crystal & symmetry & theory & remark & result \\
\hline
rock-salt HfN & - & DFT (LDA) & - & cell volume 89.06 Å³; number of atoms in the cell 8; volume per atom 11.13 Å³ \\
Ti₃Ir₂NiGaSi₂ & No. 38 & DFT (LDA) & - & cell volume (18 atoms) 244.3 Å³ \\
ZrZn₂Al₅ & No. 2 & DFT-r2SCAN & - & cell volume (Z = 1) 135.1 Å³ \\
ThCr2Si2-type BaRu₂As₂ & No. 139 & rSCAN & - & cell volume (10 atoms) 214.9 Å³ \\
AlInB₂O₆ & No. 148 & DFT-PBEsol & - & cell volume (hexagonal axes, 30 atoms) 274.7 Å³ \\
HgI & No. 67 & optB88-vdW & - & cell volume (8 atoms) 319.5 Å³ \\
Ge₃C₂ & No. 8 & DFT-PBE & - & cell volume 283.3 Å³; number of atoms in the cell 20 \\
Zr₆Ge₂N & No. 162 & DFT-PBEsol & - & cell volume 178.7 Å³; number of formula units Z 1 \\
LiReO₃ & No. 161 & PET-OMat-S (machine-learned potential) & - & cell volume (hexagonal axes) 310.0 Å³; number of atoms in the cell 30 \\
KCdF₃ & No. 204 & DFT-PBE & - & cell volume (40 atoms) 690.0 Å³ \\
spinel ZnIn₂O₄ & - & PET-OMat-S (machine-learned potential) & - & cell volume 741.8 Å³; number of formula units Z 8 \\
Pb₃₁VSe₃₂ & No. 221 & r²SCAN+rVV10 & - & cell volume 1834 Å³; number of atoms in the cell 64 \\
As₂Sb₂Se₃Te₃ & No. 44 & DFT-PBEsol & - & cell volume 515.3 Å³; number of formula units Z 2 \\
In₄BiSb₃ & No. 107 & DFT-r2SCAN & doubtful: it relaxed to a cell whose proportions differ from the given one's by over 8% & cell volume 487.6 Å³; number of formula units Z 2 \\
Ru3Cu & Pmmm & DFT-HSE06 & - & cell volume (4 atoms) 51.67 Å³ \\
Hf₅Mo₃O & No. 123 & DFT-PBEsol & - & cell volume (Z = 1) 151.7 Å³ \\